Calculated properties

## MnNbSe3 in P21/m
PBEsol+DMFT results
largest lasting moment of a d shell in the paramagnet: 3.740 μB
largest instantaneous moment of a d shell: 3.883 μB

## Au2ZnSnS4 in #121
PBEsol+D3(BJ) results
lowest optical phonon at the zone centre (negative if imaginary): -46.75 cm⁻¹

## CaHf(PO4)2 in #12
r2SCAN results
electron mass (along b): 1.0 m_e
electron mass (at 7° from c): 1.7 m_e
electron mass (at 7° from the normal to the bc plane): 2.5 m_e

## Rb3PaSn2S6 in #12
r2SCAN+rVV10 results
shear modulus: 20.6 GPa
Young's modulus: 53.0 GPa
Poisson ratio: 0.29
density: 4.48 g/cm³
hydrostatic bulk modulus: 41.5 GPa
universal anisotropy index: 1.4

## Li2Mg6HfW3O18 in #143
r2SCAN+U results
calculated least direct gap: 3.96 eV

## AgCuZnSiTe4 in I-4
Boltzmann equation in r2SCAN results
share of the lattice thermal conductivity that is tunnelling between modes at 300 K by the Boltzmann equation in r2SCAN: 2.78 %
ratio of the best direction's lattice thermal conductivity to the worst's at 300 K by the Boltzmann equation in r2SCAN: 1.22
lattice thermal conductivity in its worst direction at 300 K by the Boltzmann equation in r2SCAN: 2.46 W/(m K)
mean width of the phonons, as a share of their frequency, in r2SCAN at 300 K: 1.9 %
mean lattice thermal conductivity at 300 K by the Boltzmann equation in r2SCAN: 2.83 W/(m K)

## Ca4PBr5 in C2/m, (010) surface, 6.2 Å film
LDA results
remark: doubtful: it includes the strain energy of another functional's geometry
surface energy: 0.68 J/m2

## LiAlTiO4 in #62
r2SCANh results
volume: 9.1 Å³/atom

## SbSBr (antimony sulfide bromide) in #62
r2SCAN+rVV10 results
elastic constant (C11): 32.8 GPa
elastic constant (C12): 13.4 GPa
elastic constant (C13): 15.6 GPa
elastic constant (C22): 68.8 GPa
elastic constant (C23): 16.1 GPa
elastic constant (C33): 32.4 GPa

## interface between ScIn3 and ZnO(0001)
r2SCAN with HSE06 band edges results
remark: this method failed its lab check
electron barrier: -0.15 eV
hole barrier: 2.65 eV

## Ba2ZnS3 in Pnma
r2SCAN+rVV10 results
bulk modulus: 49 GPa

## BiCuGe2S6 in C2/c
r2SCAN results
band centre from the valence band top (filled shells, Ge 4s): -10.72 eV
electrons per atom (filled shells, Ge 4p): 2.1
electrons per atom (filled shells, S 3p): 4.6
band centre from the valence band top (filled shells, S 3p): -3.20 eV

## Rb3Li2VF8 in #164
r2SCAN+U results
quadrupole coupling size (V): 10.7 MHz
highest NQR line (V): 2.29 MHz

## Ho2Sb5 in #11
r2SCAN+rVV10 results
mean Bader basin volume (Ho): 17.3 Å³
mean Bader basin volume (Sb): 31.9 Å³

## Tm6UO12 in #148, nitrogen incorporated on the oxygen sublattice, on the 18f position with (x, y, z) = (0.03, 0.2, 0.89)
r2SCAN with HSE06 band edges results
remark: further charges may be stable
emission width at 300 K (electron capture at charge 0): 0.58 eV

## Bi4In2S9 in #165, interstitial hydrogen
HSE06 results
transition level above valence band (+1/-1): 1.14 eV
transition level below conduction band (+1/-1): 0.12 eV

## BaLa5Ir3 in #12
r2SCAN results
largest atomic moment: 0.20 μB
magnetisation: 0.00 T
size of the spin polarisation at Fermi level: 0.00 %
lead of parallel spins over the best other order: -5 meV per magnetic atom

## SrCaMg4P2As2 in #8
MS1 results
remark: doubtful
electron effective mass: 0.40 m_e

## AcTiAsO2 in #63
HSE06 results
calculated band gap with spin-orbit coupling: 0.05 eV

## MgZn3O4 in Cm, Li on Mg's site
DD-RSH-CAM results
remark: further charges may be stable
transition level above valence band (0/-1): 1.68 eV
transition level below conduction band (0/-1): 3.05 eV

## ZnIrTeO6 in #163
r2SCAN results
remark: may be too low, without LO-TO splitting
highest phonon frequency: 690 cm-1

## La5Sn2NTe in P4/mmm
r2SCAN+rVV10 results
formation energy: -1.23 eV/atom

## HgBeSe2 in Pna21
r2SCAN results
static dielectric constant: 14.0

## La2Ni9Sb in #65
r2SCAN results
volume: 14.8 Å³/atom

## CaRhF6 in C2/m
r2SCAN shifted to the HSE06 gap results
refractive index at 589 nm (at 8° from a): 1.55
refractive index at 589 nm (at 30° from b): 1.62
refractive index at 589 nm (at 42° from c): 1.64

## Sc5Pt9Si7 in #174
r2SCAN results
unscreened plasma energy of free electrons: 1.36 eV
least unscreened plasma energy over polarisations: 1.08 eV
lowest plasmon: 19.21 eV
sunlight absorbed by an opaque piece: 50 %
daylight through a 10 nm film: 20 %
width of hyperbolic range: 0.00 eV

## Sc4Pd3Pt2 in C2/m
r2SCAN results
states at Fermi level with spin-orbit coupling: 0.50 per eV per atom

## In4Bi3 in #220
r2SCAN+rVV10 results
shear modulus: 14 GPa
Young's modulus: 37 GPa

## Hf6NO in #148, under 1.5 GPa
r2SCAN results
volume: 17.1 Å³/atom

## Sr2CuGaO3S in #129, silicon incorporated on the gallium sublattice, optimal growth conditions for forming the defect
r2SCAN with HSE06 band edges results
formation energy with Fermi level at valence band top (charge +1): 1.45 eV
formation energy with Fermi level at valence band top (charge 0): 3.49 eV

## CsSi(P2O7)F in #4, temp. 600 K
r2SCAN results
median speed (heat carriers along the best direction): 1.9 km/s
median lifetime (heat carriers along the best direction): 0.66 ps

## Mn2Fe7Si3 in #63
r2SCAN results
magnetic moment: 1.88 μB/atom